Simulation summary

DFT-r2SCAN run on Tb2AlTe (No. 63) finished: cell volume (Z = 4) = 438.4 Å³
GAM run on MoTaNbAl9 (No. 42) finished: cell volume (48 atoms) = 730.3 Å³, volume per atom = 15.22 Å³